First-principles data

Crystal & Symmetry & Theory & Remark & Result \\
\hline
SOI2 & P21/m & r2SCAN+D3(BJ) & - & volume of the conventional unit cell (8 atoms) 244.8 Å³ \\
P2S7 & P-1 & rev-vdW-DF2 & - & cell volume (Z = 2) 417.7 Å³; volume per atom 23.21 Å³ \\
Nb$_{2}$S$_{5}$ & P321 & r2SCAN+D4 & - & unit cell volume (7 atoms) 220.4 Å³ \\
Zr$_{3}$N & R$\bar{3}$c & PET-OMAD-S (machine-learned potential) & - & cell volume (hexagonal axes, Z = 6) 420.4 Å³ \\
TaCrB$_{2}$ & Pm & MACE-MPA-0 (machine-learned potential) & - & conventional cell volume 39.80 Å³; number of atoms in the cell 4 \\
LuCoGa5 & P4/mmm & PBEsol & - & cell volume V 113.5 Å³; number of atoms in the cell 7 \\
Cd$_{2}$MnFeF$_{10}$ & P2$_{1}$/c & PBE+U & - & conventional cell volume 416.1 Å³; number of atoms in the cell 28; volume per atom 14.86 Å³ \\
Ag$_{2}$GeS$_{3}$ & Cc & r2SCAN & - & conventional cell volume 532.1 Å³; number of formula units Z 4 \\
TiNbTe$_{4}$ & Cmcm & r2SCAN+D4 & - & unit-cell volume (Z = 24) 3982 Å³ \\
Hf$_{4}$Ni$_{4}$Ga$_{2}$SbAs & I$\bar{4}$ & r2SCAN & - & cell volume V 409.9 Å³; number of atoms in the cell 24 \\
KNa$_{3}$Ga$_{6}$ & I4mm & PET-MAD-S 1.6 (machine-learned potential) & - & unit cell volume 483.6 Å³; number of formula units Z 2 \\
LiSbS & P4/nmm & r2SCAN & - & unit-cell volume 138.5 Å³; number of formula units Z 2; volume per atom 23.09 Å³ \\
Sr$_{2}$CN$_{2}$F$_{2}$ & P$\bar{3}$m1 & r2SCAN & - & unit cell volume (Z = 1) 117.7 Å³ \\
lanthanum lutetium oxide & R$\bar{3}$ & r2SCAN & - & volume of the unit cell (hexagonal axes, Z = 6) 465.0 Å³ \\
Ti$_{2}$FeSn$_{3}$ & Cmmm & r2SCAN & not the ground state; doubtful & unit cell volume (12 atoms) 256.6 Å³; volume per atom 21.38 Å³ \\
HfZrTi$_{2}$Se$_{8}$ & Pmm2 & MACE-MPA-0 (machine-learned potential) & - & conventional cell volume 263.3 Å³; number of formula units Z 1 \\
BaCrMn$_{3}$As$_{3}$ & Cmme & r2SCAN & - & conventional cell volume (32 atoms) 681.6 Å³ \\
Pb$_{3}$MgSe$_{2}$Te$_{2}$ & R3m & PET-MAD-S 1.6 (machine-learned potential) & - & conventional cell volume (hexagonal axes) 720.7 Å³; number of formula units Z 3 \\
monoclinic KClO3 & P21/m & rev-vdW-DF2 & - & unit cell volume (10 atoms) 171.2 Å³ \\
antiperovskite Ti$_{3}$TlC & - & PBEsol & - & conventional cell volume 74.49 Å³; number of atoms in the cell 5; volume per atom 14.90 Å³ \\
B2 nitinol & - & r2SCAN & - & conventional cell volume (Z = 1) 26.68 Å³ \\
K$_{3}$InSe$_{3}$ & C2/m & r2SCAN+rVV10 & - & volume of the unit cell (28 atoms) 943.6 Å³ \\
fcc copper & - & revTPSS & - & unit cell volume (4 atoms) 44.80 Å³ \\
TlAsO$_{2}$ & Cc & r2SCAN+rVV10 & - & unit cell volume 297.6 Å³; number of formula units Z 4 \\